With PBEsol, we obtain for a neutral Ru-on-Hf antisite in HfRuRhIn (F-43m) (32-atom cell) (remark: doubtful: the average over energy may be far from the value at the Fermi level itself, and can even change the other way) a density of states within about 0.4 eV of the Fermi level of 0.419 states/eV per atom.
Calculations on tetragonal Sn$_3$Pd$_{12}$W (P4/mmm) with r2SCAN yield a density of states within about 0.4 eV of the Fermi level of 0.499 states/eV per atom.
With rVV10, we obtain for tetragonal SnCuRh$_2$ (I4/mmm) a density of states within about 0.4 eV of the Fermi level of 0.481 states/eV per atom.
With r2SCAN, we obtain for orthorhombic Eu$_2$Se$_3$S (Imm2) a density of states within about 0.4 eV of the Fermi level of 1.203 states/eV per atom, a spin polarisation near the Fermi level of 84.63 % and a largest spin moment on one atom of 6.212 μB.
With BEEF-vdW, we obtain for SrCaAg3 (Cmcm) a density of states within about 0.4 eV of the Fermi level of 0.471 states/eV per atom.
With HSE06, we obtain for monoclinic Ni$_4$RuCo$_3$Si$_4$ (Cc) (remark: doubtful: the cells may be in different spin or electronic states, so their differences needn't come from the stated change) a density of states within about 0.4 eV of the Fermi level of 0.483 states/eV per atom.
Calculations on a neutral antimony-on-nickel antisite in tetragonal NiCaSb$_2$ (P4/nmm) (supercell size: 32 atoms) with PBEsol yield a density of states within about 0.4 eV of the Fermi level of 0.513 states/eV per atom.
Calculations on TiRuPtZn (I-4m2) (on the lattice of TiCoPtZn) with LDA yield a density of states within about 0.4 eV of the Fermi level of 0.192 states/eV per atom.
Calculations on a neutral nitrogen-site vacancy (site 2 of 4) in tetragonal Zr$_8$CN$_7$ (P4/mmm) (supercell size: 32 atoms) with r2SCAN+SOC yield a density of states within about 0.4 eV of the Fermi level of 0.326 states/eV per atom.
With HISS, we obtain for monoclinic TaSn$_3$TeSe$_7$ (Pm) a density of states within about 0.4 eV of the Fermi level of 0.210 states/eV per atom.
With PBEsol, we obtain for Ga4Al4AsPSb6 (Cm) a density of states within about 0.4 eV of the Fermi level of 0.062 states/eV per atom.
Calculations on HgSbP (Cm) with r2SCAN+D3(BJ) yield a density of states within about 0.4 eV of the Fermi level of 0.135 states/eV per atom and a highest zone-centre vibration of the computed cell of 353.0 cm⁻¹.
Calculations on tetragonal PdRuZr$_4$ (P4/mmm) with HSE03 yield a density of states within about 0.4 eV of the Fermi level of 0.660 states/eV per atom.
Calculations on trigonal Mo$_3$HfSe$_2$Te$_6$ (P3m1) with M06-SX yield a density of states within about 0.4 eV of the Fermi level of 0.116 states/eV per atom.
Calculations on a neutral magnesium-on-palladium antisite (5-fold site) in tetragonal Pd$_3$MgSr$_2$Ge$_4$ (P-4m2) (supercell size: 30 atoms) with r2SCAN yield a density of states within about 0.4 eV of the Fermi level of 0.441 states/eV per atom.
Calculations on a substitutional arsenic impurity at the selenium site (site 6 of 7) in trigonal Hf$_4$Se$_7$Te (P3m1) (on 1 of 21 sublattice sites) with N12 yield a density of states within about 0.4 eV of the Fermi level of 0.208 states/eV per atom.
Calculations on a substitutional strontium impurity at the barium site in orthorhombic Pd$_4$ScBa$_2$Sb$_3$ (C222) (on 1 of 6 sublattice sites) with PBEsol yield a density of states within about 0.4 eV of the Fermi level of 0.555 states/eV per atom.
With PBEsol, we obtain for trigonal Ni$_8$Nb$_3$Ta (P3m1) (ε$_{biax}$ = -0.5% in the (10-10) plane) a density of states within about 0.4 eV of the Fermi level of 1.299 states/eV per atom, an energy relative to the unstrained cell of 0.849 meV/atom and a mean in-plane stress, positive in tension of -2.057 GPa.
With AM05, we obtain for BaCoC2O6 (R-3m) (spins ferromagnetic) a density of states within about 0.4 eV of the Fermi level of 0.359 states/eV per atom, a spin polarisation near the Fermi level of -99.94 % and a largest spin moment on one atom of 2.538 μB.
Calculations on a substitutional scandium impurity at the titanium site (next to 2 Au, 6 Ga and 4 Ti) in orthorhombic Ga$_5$AuTi$_6$ (Immm) (on 1 of 18 sublattice sites) with r2SCAN yield a density of states within about 0.4 eV of the Fermi level of 0.791 states/eV per atom.
With PBEsol, we obtain for a neutral magnesium-site vacancy (next to 6 Mg, 4 Sc and 2 Zr) in monoclinic Zr$_2$ScMg$_3$ (C2/m) (supercell size: 36 atoms) a density of states within about 0.4 eV of the Fermi level of 0.953 states/eV per atom.
Calculations on a neutral W vacancy (site 2 of 2) in Ta4W3Mo (Pmmm) (32-atom cell) with r2SCAN+SOC (remark: doubtful: the average over energy may be far from the value at the Fermi level itself, and can even change the other way) yield a density of states within about 0.4 eV of the Fermi level of 0.829 states/eV per atom.
With BEEF-vdW, we obtain for a substitutional bismuth impurity at the tin site (site 1 of 2) in triclinic Sn$_3$Ta$_2$Se$_{10}$ (P-1) (on 1 of 6 sublattice sites) a density of states within about 0.4 eV of the Fermi level of 0.279 states/eV per atom.
With LDA, we obtain for Zn substituting for Si (5-fold site) in ZrNi2Si3 (C2/m) (1 in 24) a density of states within about 0.4 eV of the Fermi level of 0.407 states/eV per atom.